DFT results

| Crystal | Symmetry | Functional | Net moment per formula unit [μB] |
|---|---|---|---|
| ScCo3Ru3P4 | P-6m2 | r2SCAN | 0.00 |
| Cu₇LaO₁₂ | Im3̄ | HSE06 | 0.00 |